Calculated properties

Formula & Space group & System & Theory & Formation energy with respect to competing phases (LDA) [meV per atom] \\
\hline
ScNa5O2F4 & P-3m1, #164 & compare: mixture & LDA against the same mixture & 2 \\
Ti2USrO6 & Pmn21, #31 & compare: mixture & LDA against the same mixture & 108 \\